DFT (PBE) gives thenardite (Na2SO4) in Fddd a conventional cell volume (56 atoms) of 736.3 Å³. DFT (r2SCAN) predicts that KLaFe(CN)6 in P-31c has a conventional cell volume (Z = 2) of 547.8 Å³ and a volume per atom of 18.26 Å³. DFT (r2SCAN) gives LuYSc2O6 in Imm2 a conventional cell volume of 247.8 Å³, a number of atoms in the cell of 20 and a volume per atom of 12.39 Å³. DFT (LDA) gives MnCo2In in Fm-3m a conventional cell volume (16 atoms) of 196.9 Å³.